DFT results

When tetragonal TlInSe2 (I4/mcm) is calculated with PBE0, Reuss's bound, as under hydrostatic pressure, the K0 is 24 GPa.
We ran r2SCAN meta-GGA on Fe2MnV4 (Cmmm) and found that its K0 is 90 GPa.
When Ge3Ta5 (I4/mcm) is calculated with r2SCAN meta-GGA, the K0 is 215 GPa.
We ran r2SCAN+rVV10 on SSn2Te (R-3m) and found that its K0 is 52 GPa.
When chalcopyrite-type zinc tin phosphide is calculated with revPBE+D3, the K0 is 75 GPa. As measured, ZnSnP2 (I-42d) has a bulk modulus of 69.4 GPa (chalcopyrite, 298 K).
When LaAl3Br12 (P3121) is calculated with r2SCAN+rVV10, the K0 is 10 GPa.
When C22H28N2O2S2 (C2) is calculated with r2SCAN+rVV10, the K0 is 12 GPa.
We ran r2SCAN meta-GGA on half-Heusler AsHfRh (F-43m) and found that its K0 is 165 GPa.
We ran r2SCAN+U on Ca4CoNi3O24Si8 (P2) and found that its K0 is 124 GPa.
When BaH2O10V2Zn3 (R-3m) is calculated with r2SCAN meta-GGA, the K0 is 101 GPa.
When NbSe4Zr (P2/m) is calculated with rVV10, the K0 is 40 GPa.
We ran r2SCAN+rVV10 on AuCl2Cs3 (Immm) and found that its K0 is 14 GPa.